## AgAsF4 (Cmmm, No. 65)
GGA-PBEsol results
remark: doubtful
reciprocal of the direction-averaged inverse hole effective mass: 0.999 mₑ

## BeAlB (F-43m)
r2SCAN+rVV10 results
calculated energy gap: 0.00 eV

## ScCrC2 (Pmmn, No. 59)
GGA-PBEsol results
incompressibility: 219 GPa

## Ta2TiC3 (Immm, No. 71)
GGA-PBEsol results
density of states within about 0.2 eV of the Fermi energy: 0.301 states/eV per atom
Hill shear modulus: 227.5 GPa
VRH-averaged elastic modulus E: 551.4 GPa
isotropic Poisson ratio (VRH): 0.212
v_L (polycrystal): 7.326 km/s
polycrystalline shear wave velocity: 4.430 km/s

## VSe (P63/mmc, No. 194)
SevenNet-l3i5 (machine-learned potential) results
remark: not the ground state
lowest optical-branch frequency at the BZ center (negative for an imaginary mode): -122.2 cm-1

## TiSi3O8 (R3m, No. 160)
GGA-PBE results
remark: doubtful: the result may have an error that comes from the set-up or the analysis
conduction-band effective mass: 4.41 mₑ

## Pd2Cu3Cd4In (P4/mmm, No. 123)
r²SCAN results
net magnetic moment μ: 0.00 μB per atom

## Ca2ZnN2 (I4/mmm, No. 139), +1.6% equibiaxial strain in (001)
GGA-PBEsol results
remark: without LO-TO splitting
maximum zone-center phonon frequency (no LO-TO splitting): 686 cm-1